Computed values

Crystal, Symmetry, Theory, Net magnetic moment [μB/formula unit]
hexagonal LiBa₂AgAs₂, P-6m2, r2SCAN+rVV10, 0.00
rhombohedral NaC₄N₃, R-3c, r2SCAN meta-GGA, 0.00
rhombohedral MoCl₃, R-3c, r2SCAN meta-GGA, 0.00
PbCuO2Cl, Cmcm, r2SCAN+rVV10, 0.00
rhombohedral KPb, R-3m, r2SCAN+rVV10, 0.00
hexagonal InMo₂O₄, P-6m2, r2SCAN meta-GGA, 0.00
monoclinic Y₄CI₅, C2/m, r2SCAN+rVV10, 0.00
trigonal Hf₂CCl₂, P-3m1, r2SCAN meta-GGA, 0.00
orthorhombic Ca₂Ru₂O₇, Ima2, r2SCAN meta-GGA, 0.00
tetragonal Pd₉PtCu₂, P4/mmm, r2SCAN meta-GGA, 1.84
Ta2S, P4/ncc, r2SCAN+rVV10, 0.00
orthorhombic KY₂CuS₄, Cmcm, HSE06 hybrid DFT, 0.00
Ga2Si2O7, P21/c, r2SCANh, 0.00
elpasolite Cs2NaYF6, Fm-3m, HSE06 hybrid DFT, 0.00
cubic CoNi₇, Fm-3m, DFT (PBEsol), 5.94
B1 AlN, -, r2SCAN meta-GGA, 0.00